Computed values

Task: estimate the DFT (PBEsol) result for ordered In0.5Ga0.25Al0.25N (P-42m).
Answer: lowest Γ-point phonon frequency excluding acoustic modes (imaginary reported as negative) 122.5 cm^-1, α$_{V}$/3 (300 K) 3.683 ppm/°C, Grüneisen constant γ at 300 K 0.772, molar heat capacity at constant pressure and 300 K 36.54 J/(mol K) and entropy (298.15 K) 36.44 J/(mol K)

Q: What does PET-OMAD-S (machine-learned potential) give for InTi$_{3}$N (Pm$\bar{3}$m, No. 221)?
A: The lowest Γ-point phonon frequency excluding acoustic modes (imaginary reported as negative) is 172.4 cm^-1, the α$_{V}$/3 (300 K) is 9.072 ppm/°C, the Grüneisen constant γ at 300 K is 1.600, the molar heat capacity at constant pressure and 300 K is 108.95 J/(mol K) and the entropy (298.15 K) is 131.30 J/(mol K).